DFT results

r2SCAN+U with 3 eV on Ti run on Ti2O3 (titanium oxide) [Immm, no. 71], (130) surface, on: cation, u: Ti 3 (remark: with the H2O split) finished: E_ads(H2O) on a metal or metalloid ion = -0.98 eV, relative energy of adsorption ΔEad(CO) − ΔEad(H2O) at a surface metal or metalloid ion = 0.31 eV